LaMn3Rh4O12 in Im-3 was studied in r2SCAN+U, where its mean electron mass equals 1.10 m_e.
Within r2SCAN, hexagonal Na<sub>2</sub>LiBi in P6<sub>3</sub>/mmc, #194 is found to have a mean electron mass of 0.08 m_e.
orthorhombic Li<sub>2</sub>HgGeS<sub>2</sub>Se<sub>2</sub> in Fmm2, #42 (-2% biaxial strain in the (001) plane) was studied in LDA, where its mean electron mass equals 0.17 m_e.
Within LDA, monoclinic SnIBr<sub>2</sub> in C2/m, #12 is found to have a mean electron mass of 0.80 m_e.
monoclinic NaCl<sub>5</sub> in Cm, #8 was studied in r2SCAN+rVV10, where its mean electron mass equals 0.92 m_e.
orthorhombic (NF<sub>4</sub>)(BF<sub>4</sub>) in Pbcm, #57 was studied in r2SCAN+rVV10, where its mean electron mass equals 4.10 m_e.
Within r2SCAN+rVV10, trigonal Tl<sub>6</sub>SeS<sub>2</sub> in P31m, #157 is found to have a mean electron mass of 0.51 m_e.
hexagonal CsKPdSi<sub>2</sub> in P-6m2, #187 was studied in PBEsol, where its mean electron mass equals 0.34 m_e.
Within r2SCAN, trigonal BaRhSbO<sub>6</sub> in P312, #149 is found to have a mean electron mass of 32.00 m_e.
Within r2SCAN, rhombohedral PmCoH<sub>6</sub> in R-3m, #166 is found to have a mean electron mass of 0.67 m_e.
tetragonal ordered Mg<sub>0.4</sub>Cd<sub>0.6</sub>S in I-4m2, #119 was studied in MS1, where its mean electron mass equals 0.23 m_e.
tetragonal BaZrO<sub>3</sub> in I4/mcm, #140 was studied in PBEsol, where its mean electron mass equals 0.52 m_e.
Within r2SCAN+rVV10, triclinic C<sub>18</sub>H<sub>16</sub>CdN<sub>14</sub>O<sub>2</sub> in P-1, #2 is found to have a mean electron mass of 5.00 m_e.
Within r2SCAN+rVV10, PdAu2F6 in P-1 is found to have a mean electron mass of 1.70 m_e.
triclinic K<sub>4</sub>Bi<sub>2</sub>O<sub>5</sub> in P-1, #2 was studied in r2SCAN, where its mean electron mass equals 1.80 m_e.
Within r2SCAN, triclinic KZrF<sub>5</sub> in P-1, #2 is found to have a mean electron mass of 16.00 m_e.
Within r2SCAN+rVV10, orthorhombic C<sub>8</sub>H<sub>12</sub>B<sub>2</sub>N<sub>4</sub>O<sub>5</sub> in P2<sub>1</sub>2<sub>1</sub>2, #18 is found to have a mean electron mass of 4.00 m_e.
Within r2SCAN, w-AlN (+2.25% shear strain between [11-20] and [1-100]) is found to have a mean electron mass of 0.31 m_e.
Within r2SCAN+rVV10, monoclinic C<sub>27</sub>H<sub>18</sub>Br<sub>2</sub> in C2, #5 is found to have a mean electron mass of 7.80 m_e.
Within r2SCAN+U, triclinic ordered Ba<sub>0.25</sub>Sr<sub>0.75</sub>CoO<sub>3</sub> in P1, #1 is found to have a mean electron mass of 10.00 m_e.
rhombohedral Rb<sub>3</sub>Dy<sub>3</sub>HfS<sub>8</sub> in R-3m, #166 was studied in r2SCAN+rVV10, where its mean electron mass equals 0.62 m_e.